{"compound": "FePO4", "space_group": "P-1, triclinic", "method": "r2SCAN+U", "nearest neighbours (P–O) [Å]": 1.52, "nearest neighbours (Fe–O) [Å]": 1.88}
{"compound": "V2CAs", "space_group": "P63/mmc, hexagonal", "system": "As–V exchange defect, charge: 0", "method": "DFT (r2SCAN)", "energy to exchange two nearby atoms [eV]": 6.74}